Compound & Space group & Method & Result \\
\hline
BaU$_2$O$_7$ & I4$_1$/amd, No. 141 & r²SCAN+rVV10 & density 8.00 g/cm³; energy above competing phases -20 meV/atom; cohesive energy 6.82 eV/atom \\
Nb$_2$AlB$_3$ & P6/mmm, No. 191 & DFT (LDA) & volume 10.6 Å³ per atom \\
VTcCl6 & P-31m & r²SCAN+U+rVV10 & density 3.15 g/cm³; energy above competing phases -35 meV/atom \\
CdMo$_3$S$_4$ & P1, No. 1 & DFT-r2SCAN & volume 18.8 Å³ per atom \\